DFT results

Ca2PdAu (Fm-3m, cubic) by PET-OMat-S (machine-learned potential) => volume of the conventional unit cell (Z = 4) 373.1 Å³